Al5NiRu4 (space group #12) by HSE06 hybrid DFT -> unit cell volume (20 atoms) 257.1 Å³
H2ZnO2 (space group #164) by r2SCAN+D3(BJ) -> conventional cell volume 39.56 Å³, number of atoms in the cell 5